Computed values

With r2SCAN+rVV10 with HSE06 band edges, we obtain for a hexagonal ScAl$_{3}$C$_{3}$(10-14)/tetragonal SnO$_{2}$(110) stack a valence offset (film less substrate) of 3.19 eV and a conduction offset (film less substrate) of 1.07 eV.
Calculations on YScB4 in Immm with r²SCAN yield a field gradient Vzz (B) of 0.51 ×10²¹ V/m², a field gradient's asymmetry (B) of 0.16, a quadrupole coupling size (B) of 0.496 MHz and a highest NQR line (B) of 0.249 MHz.
With r²SCAN, we obtain for La2Zn5Ga3 in Ibam an electrons per atom (filled shells, Ga 4s) of 1.4, a band centre from the Fermi level (filled shells, Ga 4s) of -6.41 eV, an electrons per atom (filled shells, Ga 4p) of 2.9 and a band centre from the Fermi level (filled shells, Ga 4p) of -2.43 eV.
Calculations on Cm3AsSe2 in Immm with r2SCAN+rVV10 yield a formation energy with spin-orbit coupling of -1.844 eV/atom and a states at Fermi level with spin-orbit coupling of 0.48 per eV per atom.
With r2SCAN+rVV10, we obtain for TbAg(C₂O₄)(SO₄)·H₂O in C2/m an electron effective mass of 9.90 electron masses.
Calculations on Cs$_{2}$LaYSe$_{4}$ in P2/m, #10 with r2SCAN+rVV10 yield a field gradient Vzz (La) of 5.03 ×10²¹ V/m², a field gradient's asymmetry (La) of 0.38, a quadrupole coupling size (La) of 25.0 MHz, a highest NQR line (La) of 5.29 MHz, a field gradient Vzz (Y) of 1.85 ×10²¹ V/m² and a field gradient's asymmetry (Y) of 0.04.
With vdW-DF-cx, we obtain for yttrium oxytelluride in I4/mmm, #139 ((110) plane strained biaxially by +1%) a hole mass (harmonic mean over directions) of 0.420 m_e, an energy relative to the unstrained cell of 1.832 meV/atom and a mean in-plane stress, positive in tension of 1.717 GPa.
With r2SCAN+rVV10, we obtain for RbAuSe in Cmcm, #63 an electron density of states mass of 0.71 m_e, an effective density of conduction states at 300 K of 1.5e+19 per cm³, a distance to the next conduction band of 0.13 eV, a hole mass of 0.92 m_e, a hole density of states mass of 1.0 m_e and an effective density of valence states at 300 K of 2.7e+19 per cm³.
With PBEsol+SOC, we obtain for the (110) surface of RuCoGaGe in F-43m (4.2 Å film) (remark: doubtful) a magnetic moment of 0.3 μB per atom.
Calculations on Ba$_{4}$SbTe$_{2}$Br in I4/mmm, #139 with DFT-LDA yield a volume of 40 Å³ per atom.
Calculations on TlMgBiI$_{6}$ in P312, #149 with r²SCAN yield a lowest optical phonon at the zone centre (negative if imaginary) of 20.36 cm⁻¹.
Calculations on the (110) facet of Ti$_{3}$Zn$_{2}$Ga in P4/mmm, #123 (film 5.9 angstroms in thickness) with r²SCAN yield a mean distance to the nearest neighbour of 2.717 Å, a distance between the film's outermost nuclei of 4.261 Å and a shortest distance between two atoms of 2.701 Å.
Calculations on Sm$_{2}$GaSbO$_{7}$ in Imma, #74 with r²SCAN yield an electron density of states mass of 0.37 m_e, an effective density of conduction states at 300 K of 5.6e+18 per cm³, a distance to the next conduction band of 1.41 eV, a hole mass of 3.0 m_e, a hole density of states mass of 4.7 m_e and an effective density of valence states at 300 K of 2.6e+20 per cm³.
Calculations on WPtCu in P-6m2, #187 (in the NbPtCu lattice) with GGA-PBEsol yield a resistivity times mean free path, ρλ (in the basal plane) of 15.86 10⁻¹⁶ Ω m² and a resistivity times mean free path, ρλ (along c) of 7.099 10⁻¹⁶ Ω m².
Calculations on TiV4Mn5 in P4/mmm with r²SCAN yield a mean Bader charge (Ti) of 1.11 e, a mean Bader charge (V) of 0.61 e and a mean Bader charge (Mn) of -0.71 e.
Calculations on holes in Sr3ZnTa2O9 in P-3m1 with r2SCAN with spin–orbit coupling yield a Seebeck coefficient at 300 K (doping 1e+18 per cm³) of 692 μV/K, a Seebeck coefficient at 300 K (doping 1e+19 per cm³) of 496 μV/K, a Seebeck coefficient at 300 K (doping 1e+20 per cm³) of 311 μV/K and a Seebeck coefficient at 300 K (doping 1e+21 per cm³) of 145 μV/K.
With r²SCAN, we obtain for NaLi$_{2}$AsO$_{4}$ in Pmn2$_{1}$, #31 an elastic constant (C11) of 132 GPa, an elastic constant (C12) of 64.0 GPa, an elastic constant (C13) of 52.1 GPa, an elastic constant (C22) of 82.2 GPa, an elastic constant (C23) of 20.1 GPa and an elastic constant (C33) of 111 GPa.
Calculations on BaSrCa$_{2}$Sb$_{2}$O in I4mm, #107 with WC yield an electron effective mass of 0.16 electron masses.
With r²SCAN, we obtain for Pt$_{7}$Sb in Fm-3m, #225 a volume of 16 Å³ per atom.
With r²SCAN, we obtain for Zr$_{2}$PbB in R-3m, #166 a volume of 20 Å³ per atom.
Calculations on YBiO$_{2}$Br$_{2}$ in P4mm, #99 with r2SCAN+rVV10 yield a nearest neighbours (Y–O) of 2.25 Å, a nearest neighbours (Bi–O) of 2.30 Å, a nearest neighbours (Y–Br) of 3.15 Å and a nearest neighbours (Bi–Br) of 3.19 Å.
With r²SCAN, we obtain for ScPd8Sb2 in Immm an interband ε2 (3 eV) of 12 and an interband ε2 (5 eV) of 7.2.
With r²SCAN, we obtain for CaPd$_{5}$Si$_{2}$ in Immm, #71 a highest phonon energy of 49 meV.
Calculations on TiIr$_{4}$Al$_{5}$ in P4/mmm, #123 with r²SCAN yield a formation energy of -0.9 eV per atom.